formula	space group	system	functional	result
ordered Cd₀.₃₇₅Zn₀.₆₂₅S	#156	+2% uniaxial deformation along [11̄00]	PBEsol	energy difference ΔE with respect to the unstrained lattice 1.678 meV per atom; σ (uniaxial, tension positive) 1.405 GPa
CaCu₃Zn₂	#65	biaxially strained by -3% in the (010) plane	PET-MAD-S 1.6 (machine-learned potential)	energy difference ΔE with respect to the unstrained lattice 12.56 meV per atom; ⟨σ_∥⟩ (tension positive) -4.476 GPa
MgGeN2	R3m	+1.2% biaxial strain in the (0001) plane	PBE	energy difference ΔE with respect to the unstrained lattice 3.099 meV per atom; ⟨σ_∥⟩ (tension positive) 3.549 GPa
Cd₅HgSe₃Te₃	#8	+1% uniaxial deformation along [100]	r2SCAN	energy difference ΔE with respect to the unstrained lattice 0.367 meV per atom; σ (uniaxial, tension positive) 0.407 GPa